Calculations on CdGaSbSe in R3m, rhombohedral with HSE06 with spin–orbit coupling yield a undoped Seebeck coefficient with scattering by density of states (600 K) of -598 μV/K and a undoped Seebeck coefficient with scattering by density of states (900 K) of -414 μV/K.
Calculations on AgHg2InSe4 in Cm, monoclinic with r²SCAN with spin–orbit coupling (remark: The undoped crystal's own electrons and holes change the coefficient by 10 μV/K or more up to 10¹⁹ per cm³ at 300 K, up to 10²⁰ at 600 K and up to 10²⁰ at 900 K, and the second set's often at heavier doping and lower temperature too. Those values, of which some even have their sign reversed, hang on the gap, and on giving electrons and holes the same relaxation time. r2SCAN usually makes a gap too narrow. HSE06 gives these bands a gap of 0.23 eV) yield a undoped Seebeck coefficient with scattering by density of states (300 K) of -112 μV/K, a undoped Seebeck coefficient with scattering by density of states (600 K) of -77 μV/K and a undoped Seebeck coefficient with scattering by density of states (900 K) of -63 μV/K.
With r²SCAN with spin–orbit coupling, we obtain for KY2CuS4 in Cmcm, orthorhombic (remark: The undoped crystal's own electrons and holes change the coefficient by 10 μV/K or more up to 10¹⁸ per cm³ at 900 K, and the second set's often at heavier doping and lower temperature too. Those values hang on the gap, and on giving electrons and holes the same relaxation time. r2SCAN usually makes a gap too narrow) a undoped Seebeck coefficient with scattering by density of states (600 K) of -708 μV/K and a undoped Seebeck coefficient with scattering by density of states (900 K) of -579 μV/K.
Calculations on BaIn2P2 in P21/m with r²SCAN with spin–orbit coupling (remark: The undoped crystal's own electrons and holes change the coefficient by 10 μV/K or more up to 10¹⁹ per cm³ at 900 K, and the second set's often at heavier doping and lower temperature too. Those values hang on the gap, and on giving electrons and holes the same relaxation time. r2SCAN usually makes a gap too narrow. HSE06 gives these bands a gap of 0.96 eV) yield a undoped Seebeck coefficient with scattering by density of states (600 K) of -458 μV/K and a undoped Seebeck coefficient with scattering by density of states (900 K) of -317 μV/K.
With r²SCAN with spin–orbit coupling, we obtain for delta′-NbN (remark: The undoped crystal's own electrons and holes change the coefficient by 10 μV/K or more up to 10²¹ per cm³ at 300 K, up to 10²¹ at 600 K and up to 10²¹ at 900 K, and the second set's often at heavier doping and lower temperature too. Those values hang on the overlap, and on giving electrons and holes the same relaxation time. r2SCAN can close a real gap. HSE06 gives these bands no gap) a undoped Seebeck coefficient with scattering by density of states (300 K) of -5 μV/K, a undoped Seebeck coefficient with scattering by density of states (600 K) of -11 μV/K and a undoped Seebeck coefficient with scattering by density of states (900 K) of -16 μV/K.
Calculations on BaPt2P3 in P2_1/c, monoclinic with r²SCAN with spin–orbit coupling (remark: The undoped crystal's own electrons and holes change the coefficient by 10 μV/K or more up to 10¹⁸ per cm³ at 300 K, up to 10²⁰ at 600 K and up to 10²⁰ at 900 K, and the second set's often at heavier doping and lower temperature too. Those values hang on the gap, and on giving electrons and holes the same relaxation time. r2SCAN usually makes a gap too narrow. HSE06 gives these bands a gap of 0.46 eV) yield a undoped Seebeck coefficient with scattering by density of states (300 K) of 254 μV/K, a undoped Seebeck coefficient with scattering by density of states (600 K) of 115 μV/K and a undoped Seebeck coefficient with scattering by density of states (900 K) of 41 μV/K.
Calculations on SeS in P1 with r²SCAN with spin–orbit coupling yield a undoped Seebeck coefficient with scattering by density of states (900 K) of 243 μV/K.
With r²SCAN with spin–orbit coupling, we obtain for Y3Pd2Si3 in Cmcm, orthorhombic (remark: The undoped crystal's own electrons and holes change the coefficient by 10 μV/K or more up to 10²¹ per cm³ at 300 K, up to 10²¹ at 600 K and up to 10²¹ at 900 K, and the second set's often at heavier doping and lower temperature too. Those values hang on the overlap, and on giving electrons and holes the same relaxation time. HSE06 gives these bands no gap) a undoped Seebeck coefficient with scattering by density of states (300 K) of -13 μV/K and a undoped Seebeck coefficient with scattering by density of states (600 K) of -13 μV/K.